DFT results

Within the study of a defect in HSE06 (with r²SCAN's lattice and size correction), an O vacancy in LaGaTeO₆ (space group P-31c, No. 163) is found to have a donor level below the CBM (HSE06) of 2.93 eV and a distance of the deepest anion-vacancy transition level from the closest band edge in HSE06 of 2.44 eV.

Within the study of a defect in HSE06 (with r²SCAN's lattice and size correction), Mg-site Ge in Mg₅CdS₆ (space group C2/m, No. 12) is found to have a donor level below the CBM (HSE06) of 2.10 eV and a deepest defect level from the nearest band edge (HSE06) of 0.98 eV.

Sn-site Fe in SnSiO₃ (space group P2/c, No. 13) was studied in the study of a defect in HSE06 (in r²SCAN's lattice), where its donor level below the CBM (HSE06) equals 2.86 eV, its HSE06 defect acceptor level above the VBM equals 2.53 eV and its deepest defect level from the nearest band edge (HSE06) equals 0.93 eV.

Ga on Mg's site in MgAlReN4 (space group P4122) was studied in the study of a defect in HSE06 (in r²SCAN's lattice), where its donor level below the CBM (HSE06) equals 0.39 eV, its HSE06 defect acceptor level above the VBM equals 2.64 eV and its deepest defect level from the nearest band edge (HSE06) equals 0.39 eV.